First-principles data

monoclinic FeGeS [P21/c], holes
functional: r²SCAN with spin–orbit coupling
remark: The undoped crystal's own electrons and holes change the coefficient by 10 μV/K or more up to 10¹⁹ per cm³ at 600 K and up to 10²⁰ at 900 K, and the second set's often at heavier doping and lower temperature too. Those values, of which some even have their sign reversed, hang on the gap, and on giving electrons and holes the same relaxation time. r2SCAN usually makes a gap too narrow
Seebeck coefficient at 600 K (doping 1e+18 per cm³): -162 μV/K
Seebeck coefficient at 600 K (doping 1e+19 per cm³): 248 μV/K
Seebeck coefficient at 600 K (doping 1e+20 per cm³): 422 μV/K
Seebeck coefficient at 600 K (doping 1e+21 per cm³): 232 μV/K

hexagonal CdS(10-10) on monoclinic GeS2(001)
functional: r²SCAN+rVV10
work of separation: 0.23 J/m²
shortest distance across: 2.98 Å
interface dipole: 0.44 eV

cubic HfO8Sr6 [Fm-3m], holes
functional: r²SCAN with spin–orbit coupling
highest power factor over relaxation time (300 K): 33 ×10¹⁰ W/(m K² s)
highest power factor over relaxation time (600 K): 38 ×10¹⁰ W/(m K² s)
highest power factor over relaxation time (900 K): 40 ×10¹⁰ W/(m K² s)

glassy In2O3-ZnO-SnO2 (molar ratio 24.2:44.7:31.1)
functional: r²SCAN+rVV10
remark: a learned potential made the glass; this method failed its lab check; its conductivities tend to be low
Allen-Feldman thermal conductivity (600 K): 0.900 W/(m K)

C5H8AgBrN2 [C2/m]
functional: r²SCAN+rVV10
distance to the next valence band: 0.75 eV

tetragonal KMnP [P4/nmm]
functional: hybrid DFT (HSE06)
electronic permittivity: 6.35
refractive index: 2.52
birefringence: 0.426
reflectance below the gap: 0.186
electronic polarisability: 10.4 Å³ per formula unit

Bi2CuF11 [P-1]
functional: DFT (r2SCAN)
net magnetic moment: 0.07 μB/atom

monoclinic Ba4O12V3Zr [C2]
functional: hybrid DFT (HSE06)
sizes of the largest moments within atomic spheres (V): 0.75 μB

hexagonal GeNb2V3 [P63/mmc]
functional: DFT (r2SCAN)
resistivity times mean free path along worst axis: 14.4 ×10⁻¹⁶ Ω m²

RaPbTeO6 [P312], (11-20) surface, 8.3 Å film
functional: HSE12s
surface electron affinity: 4.87 eV

monoclinic AsHf2Rh2Sb [Pm]
functional: DFT (r2SCAN)
energy above hull: 17 meV/atom
cohesive energy: 5.88 eV/atom
density: 10.79 g/cm³
formation energy with spin-orbit coupling: -1.045 eV/atom

(1 1 0)-oriented tetragonal Ba3S7Ti2 surface [I4/mmm], terminated by half a plane of S over Ba3Ti2S3
functional: DFT (r2SCAN)
tensile surface stress averaged over directions: 0.4 N/m

orthorhombic Al4CoIrY2 [Amm2]
functional: DFT (r2SCAN)
states at the Fermi level per eV per atom of its element (Y 4d): 0.79
states at the Fermi level per eV per atom of its element (Co 3d): 0.99
states at the Fermi level per eV per atom of its element (Ir 5d): 0.37
states at the Fermi level per eV per atom of its element (Al 3p): 0.45

cubic AuBa2P [Fm-3m]
functional: DFT (r2SCAN)
shear modulus: 23 GPa
Young's modulus: 59 GPa

tetragonal cesium tin triiodide [P4/mbm]
functional: r²SCAN+rVV10
gap slope with pressure: -206 meV/GPa
calculated gap slope with log volume: 3.86 eV
calculated least direct gap slope with log volume: 3.86 eV
hydrostatic bulk modulus: 18.8 GPa

hexagonal Rh3Th7 [P63mc]
functional: r²SCAN+rVV10
lattice constant a: 9.945 Å
lattice constant c: 6.266 Å
measured: a = 10.031, c = 6.287 Å (D102)